Crystal  Space group  System  Functional  Longest distance from Se to its first shell of neighbours [Å]  Mean transverse strain [%]
Cu2CdGeSe3Te  Cm  +1% uniaxial strain along [010]  DFT-r2SCAN  2.693  -0.330